Ga2AlP3 [P3m1] by PW91 => cell volume V 126.7 Å³, number of formula units Z 1, volume per atom 21.11 Å³
rhombohedral CuPdO₂ [R3̄m, #166] by r²SCAN => unit cell volume (hexagonal axes) 133.1 Å³, number of formula units Z 3
cubic CoLu [Pm3̄m, #221] by LDA => unit-cell volume 31.44 Å³, number of atoms in the cell 2
trigonal Zn₂MgCaH₈ [P3̄, #147] by r²SCAN => unit cell volume (Z = 1) 133.3 Å³
cubic AlCoRuHf [F4̄3m, #216] by MACE-MPA-0 (machine-learned potential) => cell volume V (Z = 4) 233.2 Å³
SrCaIr2O6 [Amm2] by GGA-PBE => conventional cell volume 242.0 Å³, number of formula units Z 2
trigonal Ga₂ScYO₆ [P3̄m1, #164] by r²SCAN => cell volume V (10 atoms) 117.3 Å³, volume per atom 11.73 Å³
trigonal Zn₃PbSSe₃ [P3m1, #156] by MACE-MPA-0 (machine-learned potential) => conventional cell volume 208.0 Å³, number of formula units Z 1
IrNiSi [F-43m] by r²SCAN => volume of the unit cell 166.9 Å³, number of atoms in the cell 12
trigonal Zn₂Au₂ZrSr [P3̄m1, #164] by LDA => unit cell volume (6 atoms) 121.8 Å³, volume per atom 20.29 Å³
tetragonal Pb₃CGe₂ [I4̄m2, #119] by r2SCAN+rVV10 => conventional cell volume 325.5 Å³, number of atoms in the cell 12, volume per atom 27.13 Å³
monoclinic BiSnSbTe₄ [P2/m, #10] by r2SCAN+rVV10 => unit cell volume 467.3 Å³, number of atoms in the cell 14
tetragonal NiRuSi₄ [P4/mmm, #123] by SevenNet-l3i5 (machine-learned potential) (remark: doubtful: it relaxed to a cell whose proportions differ from the given one's by over 8%) => volume of the conventional unit cell (6 atoms) 85.22 Å³
cubic InTl₃Cl₆ [Fm3̄m, #225] by r2SCAN+rVV10 => unit cell volume (Z = 4) 1273 Å³
triclinic Hf₁₅BiAcSr₁₅O₄₈ [P1, #1] by r2SCAN0 => unit cell volume 1098 Å³, number of formula units Z 1, volume per atom 13.72 Å³
rocksalt KH by optB88-vdW => unit cell volume 175.7 Å³, number of formula units Z 4
monoclinic SnCd₂O₄ [C2/m, #12] by HSE06 => volume of the unit cell (Z = 2) 191.0 Å³
rhombohedral CsBrF₂ [R3̄m, #166] by GGA-PBEsol => volume of the conventional unit cell (hexagonal axes, 12 atoms) 368.0 Å³, volume per atom 30.67 Å³
2H β-GaSe by HSE06+D3 => unit cell volume (Z = 4) 189.4 Å³, volume per atom 23.68 Å³
SrNb4O6 [P4/mmm] by r²SCAN => cell volume (Z = 2) 282.7 Å³, volume per atom 12.85 Å³
tetragonal AlReSi [I4₁/amd, #141] by r²SCAN => unit cell volume 322.8 Å³, number of formula units Z 8
orthorhombic CuCs₂Cl₄ [Pnma, #62] by GGA-PBE => unit cell volume 985.3 Å³, number of formula units Z 4
monoclinic Co₄V₃TaGe₄ [Cm, #8] by GGA-PBEsol => volume of the conventional unit cell 612.7 Å³, number of formula units Z 4
ferroelectric NbLiO₃ [R3c, #161] by GGA-PBE => cell volume (hexagonal axes, 30 atoms) 326.8 Å³
monoclinic CoTeCl [C2/m, #12] by rev-vdW-DF2 => conventional cell volume 252.7 Å³, number of formula units Z 4, volume per atom 21.06 Å³
orthorhombic Al₂BeO₄ [Pnma, #62] by r2SCAN+U => unit cell volume 227.6 Å³, number of atoms in the cell 28
Ca4SnGeTe6 [C2/m] by r²SCAN => conventional cell volume 762.3 Å³, number of atoms in the cell 24, volume per atom 31.76 Å³
tetragonal W₂ThO₈ [I4̄, #82] by rev-vdW-DF2 => unit-cell volume (Z = 2) 320.1 Å³
tetragonal SnMgLi₂S₄ [I4̄, #82] by HSE06 => unit cell volume (16 atoms) 355.3 Å³
rhombohedral RuTi [R3̄m, #166] by PW91 => cell volume (hexagonal axes) 90.95 Å³, number of atoms in the cell 6, volume per atom 15.16 Å³
SnGe9Si6 [P3m1] by GGA-PBE => volume of the conventional unit cell 368.9 Å³, number of formula units Z 1, volume per atom 23.05 Å³
trigonal SnGe [P3m1, #156] by PET-OMAD-S (machine-learned potential) => cell volume 172.2 Å³, number of formula units Z 3